We ran r²SCAN+U on Li2FeV(PO4)2F2 (P-1) and found that its net moment per formula unit is 0.00 μB. We ran r²SCAN on Li2AgF4 (C2/c) and found that its magnetic moment is 0.00 μB per formula unit. When KTlReBr6 (P-31c) is calculated with r²SCAN+rVV10, the total magnetic moment is 0.00 μB per formula unit. We ran r²SCAN on Sr5Br8Cl2 (P4/n) and found that its total magnetic moment is 0.00 μB per formula unit. When NOBr (P2_1/c) is calculated with optB86b-vdW, the total spin moment is 0.00 μB per formula unit. We ran r²SCAN on Mg2MoO5 (C2/m) and found that its magnetic moment per formula unit is 0.00 μB. We ran v2-sregTM on the chromium niobium oxide CrNbO3 (R-3c) (remark: another spin order may be lower) and found that its total magnetization per formula unit is 4.89 Bohr magnetons. We ran r²SCAN+U on CoSbO4 (P-421m) and found that its net magnetic moment is 0.00 μB per formula unit. We ran r²SCAN+SOC on CsOsF6 (R-3m) (remark: other calculations of this phase find no net moment) and found that its total spin moment is 2.92 μB per formula unit. We ran r²SCAN on IrCo2 (C2/m) and found that its magnetic moment is 4.43 μB/formula unit. When the lithium tantalum oxide LiTaO2 (P6_3/mmc) is calculated with r²SCAN+U, the M_tot is 0.00 μB per formula unit. We ran r²SCAN on GeNbS4 (Amm2) and found that its total spin moment per formula unit is 0.00 μB. We ran r²SCAN on the yttrium zirconium nitride Y2ZrN2 (Immm) and found that its total magnetic moment is 0.00 μB/formula unit. We ran r²SCAN on the copper chromium oxide Cu2CrO5 (I4_1/a) and found that its magnetic moment is 0.00 μB/formula unit. When the sodium palladium fluoride Na2PdF4 (P2_1/c) is calculated with r²SCAN+rVV10, the total spin moment per formula unit is 0.00 μB. We ran r²SCAN+rVV10 on CrTeS (P3m1) and found that its net magnetic moment is 2.5 μB/formula unit. When VTl2I4Cl2 (C2/m) is calculated with r²SCAN+U+rVV10, the magnetic moment is 1.00 μB per formula unit. We ran AM05 on the La-Fe-Ru-Co compound La3FeRu2Co6 (C2/m) (remark: another spin order may be lower) and found that its net moment per formula unit is 8.3 μB. When the Hf-Hg compound Hf2Hg (I4/mmm) is calculated with r²SCAN+rVV10, the total magnetic moment per formula unit is 0.00 μB. When the Ca-Mg-Bi compound CaMgBi (I4/mmm) is calculated with r²SCAN+rVV10, the total magnetic moment per formula unit is 0.00 μB. We ran r²SCAN+rVV10 on half-Heusler SnAuSc and found that its magnetic moment is 0.00 μB per formula unit. We ran r²SCAN on WC-type RuB and found that its magnetic moment is 0.00 μB per formula unit. We ran r²SCAN on the Co-Pd-Pt-Cu compound Co2Pd3Pt5Cu6 (P1) (remark: another spin order may be lower) and found that its magnetic moment per formula unit is 5.06 μB. When TiOBr2 (C2/m) is calculated with r²SCAN+rVV10, the total spin moment is 0.00 μB/formula unit.